## Zr3Al6Ge (space group Cmmm, no. 65), (130) face
r2SCAN results
vacuum work function: 4.3 eV

## L12 TiAl3 (space group Pm-3m), (111) surface, 9.1 Å film
PBEsol results
vacuum work function: 4.4 eV

## FeCoSn4 (space group I422), (101) surface, ending in half a plane of Sn over Sn and Co
r2SCAN results
vacuum work function: 4.2 eV

## Ni2CuSn4 (space group R-3m, no. 166), (10-11) face, film 7.1 angstroms in thickness
PBEsol results
vacuum work function: 4.4 eV